tetragonal La₂CuZn₃Ge₄ (lanthanum copper zinc germanide) (space group No. 115) / r2SCAN / ρ × λ (worst axis) 106 ×10⁻¹⁶ Ω m²
orthorhombic intermetallic HfMnFe (space group No. 74) / r2SCAN / site-projected magnetic moment of Hf -0.63 Bohr magnetons / site-projected magnetic moment of Mn 2.55 Bohr magnetons / site-projected magnetic moment of Fe 2.07 Bohr magnetons